{"formula": "tetragonal strontium nickel tin antimonide (SrNi2SnSb)", "sg": "P4/nmm, #129", "xc": "r²SCAN", "field gradient Vzz (Sb) [×10²¹ V/m²]": 3.01, "field gradient's asymmetry (Sb)": 0.00, "quadrupole coupling size (Sb) [MHz]": 39.5, "highest NQR line (Sb) [MHz]": 11.8}
{"formula": "rhombohedral LaYAsTe", "sg": "R3m, #160", "xc": "r²SCAN+rVV10", "field gradient Vzz (La) [×10²¹ V/m²]": -0.05, "field gradient's asymmetry (La)": 0.00, "quadrupole coupling size (La) [MHz]": 0.244, "highest NQR line (La) [MHz]": 0.052, "field gradient Vzz (Y) [×10²¹ V/m²]": 0.38, "field gradient's asymmetry (Y)": 0.00}
{"formula": "tetragonal lanthanum gold antimonide (La5Au2Sb)", "sg": "I4/mcm, #140", "xc": "r²SCAN", "field gradient Vzz (Sb) [×10²¹ V/m²]": -6.17, "field gradient's asymmetry (Sb)": 0.00, "quadrupole coupling size (Sb) [MHz]": 81.0, "highest NQR line (Sb) [MHz]": 24.3}
{"formula": "Ca2AgSi2", "sg": "C2/m", "xc": "r²SCAN", "field gradient Vzz (Ag) [×10²¹ V/m²]": 8.78, "field gradient's asymmetry (Ag)": 0.33}
{"formula": "cubic Bi12SbO20", "sg": "I23, #197", "xc": "r²SCAN", "field gradient Vzz (Bi) [×10²¹ V/m²]": -58.0, "field gradient's asymmetry (Bi)": 0.28, "quadrupole coupling size (Bi) [MHz]": 592, "highest NQR line (Bi) [MHz]": 98.0, "field gradient Vzz (Sb) [×10²¹ V/m²]": 0.00}
{"formula": "tetragonal CuRh2O4", "xc": "r²SCAN", "field gradient Vzz (Cu) [×10²¹ V/m²]": -9.73, "field gradient's asymmetry (Cu)": 0.00, "quadrupole coupling size (Cu) [MHz]": 51.7, "highest NQR line (Cu) [MHz]": 25.9, "field gradient Vzz (Rh) [×10²¹ V/m²]": 3.50, "field gradient's asymmetry (Rh)": 0.65}
{"formula": "tetragonal barium calcium zinc germanide (Ba2CaZn3Ge4)", "sg": "P-4m2, #115", "xc": "r²SCAN", "field gradient Vzz (Ba) [×10²¹ V/m²]": 5.82, "field gradient's asymmetry (Ba)": 0.66, "quadrupole coupling size (Ba) [MHz]": 33.2, "highest NQR line (Ba) [MHz]": 17.8, "field gradient Vzz (Ca) [×10²¹ V/m²]": -1.25, "field gradient's asymmetry (Ca)": 0.00}
{"formula": "monoclinic Ce2Br2Cl3", "sg": "C2/m, #12", "xc": "r²SCAN+U", "field gradient Vzz (Br) [×10²¹ V/m²]": 8.66, "field gradient's asymmetry (Br)": 0.39, "quadrupole coupling size (Br) [MHz]": 64.6, "highest NQR line (Br) [MHz]": 33.1}
{"formula": "monoclinic lead zirconium oxide (PbZrO3)", "sg": "Cm, #8", "xc": "r²SCAN", "field gradient Vzz (Zr) [×10²¹ V/m²]": 3.75, "field gradient's asymmetry (Zr)": 0.42, "quadrupole coupling size (Zr) [MHz]": 16.0, "highest NQR line (Zr) [MHz]": 4.63}
{"formula": "cubic cesium rubidium rhodium fluoride (Cs2RbRhF6)", "sg": "Fm-3m, #225", "xc": "r²SCAN", "field gradient Vzz (Cs) [×10²¹ V/m²]": 0.00, "field gradient Vzz (Rb) [×10²¹ V/m²]": 0.00, "field gradient Vzz (Rh) [×10²¹ V/m²]": 0.00, "field gradient Vzz (F) [×10²¹ V/m²]": 13.3, "field gradient's asymmetry (F)": 0.00}
{"formula": "monoclinic palladium gold antimonide (Pd4AuSb)", "sg": "C2/m, #12", "xc": "r²SCAN", "field gradient Vzz (Sb) [×10²¹ V/m²]": 11.7, "field gradient's asymmetry (Sb)": 0.22, "quadrupole coupling size (Sb) [MHz]": 154, "highest NQR line (Sb) [MHz]": 45.8}
{"formula": "CaLa2As2", "sg": "P4/mbm", "xc": "r²SCAN+rVV10", "field gradient Vzz (Ca) [×10²¹ V/m²]": -0.72, "field gradient's asymmetry (Ca)": 0.00, "quadrupole coupling size (Ca) [MHz]": 0.708, "highest NQR line (Ca) [MHz]": 0.152, "field gradient Vzz (La) [×10²¹ V/m²]": -11.0, "field gradient's asymmetry (La)": 0.18}
{"formula": "orthorhombic Hf-Nb-Co compound Hf2NbCo2", "sg": "Immm, #71", "xc": "r²SCAN", "field gradient Vzz (Hf) [×10²¹ V/m²]": -7.35, "field gradient's asymmetry (Hf)": 0.89, "quadrupole coupling size (Hf) [MHz]": 599, "highest NQR line (Hf) [MHz]": 117, "field gradient Vzz (Nb) [×10²¹ V/m²]": 8.74, "field gradient's asymmetry (Nb)": 0.31}
{"formula": "cubic Mo-Cr-Pt compound MoCr4Pt", "sg": "F-43m, #216", "xc": "r²SCAN", "field gradient Vzz (Mo) [×10²¹ V/m²]": -0.57, "field gradient's asymmetry (Mo)": 0.00, "quadrupole coupling size (Mo) [MHz]": 0.305, "highest NQR line (Mo) [MHz]": 0.091, "field gradient Vzz (Cr) [×10²¹ V/m²]": -3.02, "field gradient's asymmetry (Cr)": 0.18}
{"formula": "orthorhombic strontium indium sulfide (SrIn4S7)", "sg": "Pmmn, #59", "xc": "r²SCAN+rVV10", "field gradient Vzz (Sr) [×10²¹ V/m²]": -5.67, "field gradient's asymmetry (Sr)": 0.30, "quadrupole coupling size (Sr) [MHz]": 41.8, "highest NQR line (Sr) [MHz]": 6.92}
{"formula": "V6CrGa", "sg": "Amm2", "xc": "r²SCAN", "field gradient Vzz (Cr) [×10²¹ V/m²]": -2.61, "field gradient's asymmetry (Cr)": 0.12, "quadrupole coupling size (Cr) [MHz]": 9.48, "highest NQR line (Cr) [MHz]": 4.75, "field gradient Vzz (Ga) [×10²¹ V/m²]": -1.42, "field gradient's asymmetry (Ga)": 0.68}
{"formula": "monoclinic thallium plutonium vanadium selenide (Tl3Pu2VSe6)", "sg": "C2/m, #12", "xc": "r²SCAN+rVV10", "field gradient Vzz (V) [×10²¹ V/m²]": 1.93, "field gradient's asymmetry (V)": 0.09, "quadrupole coupling size (V) [MHz]": 2.43, "highest NQR line (V) [MHz]": 0.520}
{"formula": "Au8Ga2Ge", "sg": "C2/m", "xc": "r²SCAN", "field gradient Vzz (Ga) [×10²¹ V/m²]": 2.42, "field gradient's asymmetry (Ga)": 0.81, "quadrupole coupling size (Ga) [MHz]": 10.0, "highest NQR line (Ga) [MHz]": 5.53, "field gradient Vzz (Ge) [×10²¹ V/m²]": -8.31, "field gradient's asymmetry (Ge)": 0.06}
{"formula": "trigonal bismuth titanium sulfide (BiTiS2)", "sg": "P3m1, #156", "xc": "r²SCAN+rVV10", "field gradient Vzz (Bi) [×10²¹ V/m²]": 63.8, "field gradient's asymmetry (Bi)": 0.00, "quadrupole coupling size (Bi) [MHz]": 651, "highest NQR line (Bi) [MHz]": 109, "field gradient Vzz (Ti) [×10²¹ V/m²]": -2.52, "field gradient's asymmetry (Ti)": 0.00}
{"formula": "monoclinic sodium copper palladium bromide (Na2CuPdBr6)", "sg": "P2_1/c, #14", "xc": "r²SCAN+U+rVV10", "field gradient Vzz (Na) [×10²¹ V/m²]": -0.24, "field gradient's asymmetry (Na)": 0.99, "quadrupole coupling size (Na) [MHz]": 0.602, "highest NQR line (Na) [MHz]": 0.347, "field gradient Vzz (Cu) [×10²¹ V/m²]": -1.92, "field gradient's asymmetry (Cu)": 0.31}
{"formula": "La3Bi2Sb", "sg": "Immm", "xc": "r²SCAN+rVV10", "field gradient Vzz (Bi) [×10²¹ V/m²]": -0.60, "field gradient's asymmetry (Bi)": 0.27, "quadrupole coupling size (Bi) [MHz]": 6.13, "highest NQR line (Bi) [MHz]": 1.02, "field gradient Vzz (Sb) [×10²¹ V/m²]": 0.70, "field gradient's asymmetry (Sb)": 0.38}
{"formula": "orthorhombic strontium silver silicide (Sr3AgSi2)", "sg": "Pnma, #62", "xc": "r²SCAN", "field gradient Vzz (Ag) [×10²¹ V/m²]": 18.8, "field gradient's asymmetry (Ag)": 0.00}
{"formula": "monoclinic Na2CrO4·4H2O", "sg": "P2_1/c, #14", "xc": "r²SCAN", "field gradient Vzz (Cr) [×10²¹ V/m²]": -1.19, "field gradient's asymmetry (Cr)": 0.10, "quadrupole coupling size (Cr) [MHz]": 4.31, "highest NQR line (Cr) [MHz]": 2.16}
{"formula": "tetragonal scandium niobium ruthenium silicide (Sc2NbRu5Si2)", "sg": "P4/mbm, #127", "xc": "r²SCAN", "field gradient Vzz (Sc) [×10²¹ V/m²]": -2.13, "field gradient's asymmetry (Sc)": 0.60, "quadrupole coupling size (Sc) [MHz]": 11.3, "highest NQR line (Sc) [MHz]": 2.33, "field gradient Vzz (Nb) [×10²¹ V/m²]": -1.65, "field gradient's asymmetry (Nb)": 0.00}